Calculated properties

According to r2SCAN+rVV10, Zn(BF4)2 (C2/c) has a volume of the unit cell of 502.0 Å³ and a number of formula units Z of 4.
At the DFT-r2SCAN level, Au3AsSe4 (P-43m) shows a volume of the unit cell of 205.4 Å³, a number of formula units Z of 1 and a volume per atom of 25.67 Å³.
At the DFT-HSE06 level, SrCu3Sn4O12 (Im-3) shows a volume of the unit cell of 454.0 Å³ and a number of atoms in the cell of 40.
According to DFT-PBEsol, Ni5Be3 (P4/mmm) has a volume of the unit cell of 72.24 Å³ and a number of formula units Z of 1.
According to DFT-HSE06, orthorhombic CrVO4 has a volume of the unit cell (Z = 4) of 276.2 Å³.
At the DFT-r2SCAN level, Gd2Ru3Al (P6_3/mmc) shows a volume of the unit cell of 218.5 Å³ and a number of formula units Z of 2.
According to PET-MAD-S 1.6 (machine-learned potential), Y3CuAg2Ga3 (P-62m) has a volume of the unit cell (Z = 1) of 182.0 Å³ and a volume per atom of 20.22 Å³.
According to DFT-r2SCAN, TaRhIrPd (Pmmm) has a volume of the unit cell of 59.20 Å³ and a number of atoms in the cell of 4.
According to DFT-PBEsol, Zr6AgIn (Pm-3) has a volume of the unit cell of 168.1 Å³ and a number of formula units Z of 1.
According to DFT-PBE, SiC (P6_3/mmc) has a volume of the unit cell of 34.13 Å³ and a number of formula units Z of 2.
According to r2SCAN+rVV10, TlAlI4 (P2_1/m) has a volume of the unit cell of 497.4 Å³, a number of atoms in the cell of 12 and a volume per atom of 41.45 Å³.
At the PET-OMAD-S (machine-learned potential) level, BaAgAl6 (P4/mmm) shows a volume of the unit cell (Z = 1) of 169.2 Å³.
At the DFT-r2SCAN level, MnGeO (Imm2) shows a volume of the unit cell (12 atoms) of 170.9 Å³ and a volume per atom of 14.24 Å³.
According to DFT-HSE06, KAg2PS4 (I-42m) has a volume of the unit cell (16 atoms) of 371.2 Å³.
At the r2SCAN+rVV10 level, Ba4As3 (I-43d) shows a volume of the unit cell of 974.1 Å³, a number of formula units Z of 4 and a volume per atom of 34.79 Å³.
According to DFT-PBEsol, MnCu5Al (P4/mmm) (remark: not the ground state) has a volume of the unit cell (7 atoms) of 92.07 Å³ and a volume per atom of 13.15 Å³.
According to DFT-r2SCAN, Hf5ZrZn6 (Cmmm) has a volume of the unit cell (24 atoms) of 426.0 Å³ and a volume per atom of 17.75 Å³.
According to PBE+D3(BJ), SeO2 (Pmc21) has a volume of the unit cell of 176.6 Å³ and a number of atoms in the cell of 12.
At the r2SCAN+rVV10 level, NaNi3S3 (P6_3/m) shows a volume of the unit cell of 221.2 Å³ and a number of atoms in the cell of 14.
At the DFT-HSE06 level, Ni3In (P6_3/mmc) (remark: doubtful) shows a volume of the unit cell (Z = 2) of 105.1 Å³.
According to DFT-PBEsol, SnO2 (P3_221) has a volume of the unit cell of 148.1 Å³ and a number of atoms in the cell of 9.
According to DFT-r2SCAN, Ag2GeS3 (Cmc2_1) has a volume of the unit cell (Z = 4) of 537.1 Å³ and a volume per atom of 22.38 Å³.
At the DFT-r2SCAN level, Cs3SrSiS4I (P21/c) shows a volume of the unit cell of 1433 Å³, a number of formula units Z of 4 and a volume per atom of 35.82 Å³.
At the rev-vdW-DF2 level, O1-CoO2 (P-3m1) shows a volume of the unit cell (Z = 1) of 28.51 Å³.
At the r2SCAN+rVV10 level, Cs2SnO2 (P-1) shows a volume of the unit cell (10 atoms) of 273.2 Å³.
According to r2SCAN+rVV10, Mg3H2O2 (R-3m) has a volume of the unit cell (hexagonal axes) of 203.7 Å³ and a number of formula units Z of 3.
According to DFT (LDA), MgYSn2 (P4/mmm) has a volume of the unit cell (4 atoms) of 92.87 Å³.
At the DFT (LDA) level, Sr2NBr (R-3m) shows a volume of the unit cell (hexagonal axes, Z = 3) of 275.7 Å³.
At the DFT-r2SCAN level, Na3Ce2CrS6 (C2/m) shows a volume of the unit cell (Z = 2) of 544.3 Å³.
According to DFT-PBEsol, Al2B4PN5 (C222) has a volume of the unit cell (24 atoms) of 199.5 Å³.
At the r2SCAN+rVV10 level, TaIrRhNi (Pmmm) shows a volume of the unit cell (Z = 1) of 55.37 Å³ and a volume per atom of 13.84 Å³.
According to DFT-r2SCAN, ordered BaMo0.5W0.5O3 (Fm-3m) has a volume of the unit cell of 541.9 Å³ and a number of atoms in the cell of 40.